Computed values

Within HSE06, ScNiTeO6 (space group P4_2nm, #102) is found to have an optical permittivity ε_opt of 5.24, a refractive index (RI) of 2.29, a birefringence of 0.365, a sub-bandgap reflectance of 0.154 and an αe of 13.9 Å³ per formula unit.

the (0001) NiAs-type BiPt surface (terminated by Bi over Pt) was studied in r²SCAN, where its WF equals 4.06 eV.

Within r²SCAN+rVV10, La4IrPtSe2 (space group P2/m) is found to have an elastic shear modulus of 28.4 GPa, an E-modulus of 75.6 GPa, a negative ratio of transverse to axial strain of 0.33, a mass per unit volume of 8.21 g/cm³, a bulk modulus B of 73.5 GPa and an A^U of 0.63.

Within r²SCAN+rVV10, C13H18Cl2FeN4O (space group P1, #1) is found to have a N–H nearest-neighbor distance of 1.02 angstrom, a H–C nearest-neighbor distance of 1.08 angstrom, a N–C nearest-neighbor distance of 1.16 angstrom, a C–O nearest-neighbor distance of 1.25 angstrom, a N–Fe nearest-neighbor distance of 2.09 angstrom and a H–Cl nearest-neighbor distance of 2.19 angstrom.

NiInSn (space group F-43m) was studied in r²SCAN, where its volume per atom equals 19.6 Å³ per atom.

Within PET-OMAD-S (machine-learned potential), InGa2P3 (space group C2/m) is found to have a heat of formation of -0.21 eV per atom.

Within r²SCAN, La3Zn3Al (space group C2/m) is found to have a La 5d partial density of states at the Fermi level per eV per La atom of 0.95, a La 4f partial density of states at the Fermi level per eV per La atom of 0.098, a Zn 3d partial density of states at the Fermi level per eV per Zn atom of 0.011 and an Al 3p partial density of states at the Fermi level per eV per Al atom of 0.33.

Within r²SCAN+U, MgV2O10P2 (space group P1, #1) is found to have an average net Bader charge per Mg atom of 1.78 e, an average net Bader charge per V atom of 2.28 e, an average net Bader charge per P atom of 3.89 e and an average net Bader charge per O atom of -1.41 e.

Within r²SCAN with HSE06 band edges, a vacancy on the oxygen sublattice in Al3Sr3Ge2SbO14 (space group P321, #150) (2d position, fractional coordinates 1/3, 2/3, 0.82) (remark: further charges may be stable) is found to have a zero-phonon line (ZPL) for electron capture at q = +2 of 3.06 eV, a lattice relaxation energy for electron capture by the +2 charge state of 2.66 eV, an average phonon energy ⟨ħω⟩ for electron trapping at a defect of charge +2 of 17 meV, a lower bound on the electron–phonon coupling strength (Huang–Rhys S) for electron capture at defect charge +2 of 152.3 and a classical barrier for nonradiative electron capture in the +2 charge state of 0.02 eV.

RuZrSc2 (space group Imm2, #44) was studied in r²SCAN, where its σ_abs/V for a small spherical nanoparticle in water at λ = 400–700 nm equals 14 μm²/μm³ and its σ_abs/V for a small spherical nanoparticle in water at λ = 700–1350 nm equals 5.4 μm²/μm³.

Electrons as charge carriers in ordered Mg0.25Hg0.75S (space group P-43m, #215) was studied in HSE06 + SOC, where its thermoelectric power at 900 K and a carrier density of 1e+18 cm⁻³ equals -391 μV K⁻¹, its thermoelectric power at 900 K and a carrier density of 1e+19 cm⁻³ equals -204 μV K⁻¹ and its thermoelectric power at 900 K and a carrier density of 1e+20 cm⁻³ equals -73 μV K⁻¹.

MnZnLi2Cl6 (space group R3, #146) was studied in r²SCAN+U, where its volume per atom equals 19.8 Å³ per atom.

Within r²SCAN+rVV10, Ga4Au3CuTe8 (space group P-4, #81) is found to have a heat of formation of -0.24 eV per atom.

Within r²SCAN, the (110) GaCuMg4 surface (space group I422, #97) (terminated by Mg over CuGa and, on the other side, terminated by 2 Mg over Mg) is found to have a γ_avg of 0.85 J/m^2 and an isotropic part of the mean tensile surface stress of 1.0 N/m.

Al4Ga2Ca (space group P4_2/mnm, #136) was studied in r²SCAN, where its magnitude of the Ga quadrupole coupling constant equals 4.71 MHz, its highest Ga NQR frequency equals 2.40 MHz, its EFG Vzz (Al) equals 0.55 ×10²¹ V/m², its electric field gradient asymmetry η at the aluminum nucleus equals 0.67, its magnitude of the Al quadrupole coupling constant equals 1.94 MHz and its highest Al NQR frequency equals 0.542 MHz.

Within r²SCAN, BaNb10SiO19 (space group P63) is found to have a Pugh's ratio B/G of 1.71, a speed of longitudinal sound waves of 7.25 km/s, a transverse acoustic velocity of 4.16 km/s, a Debye velocity of 4.62 km/s, a θD of 597 K and a minimum lattice thermal conductivity of 1.6 W/mK.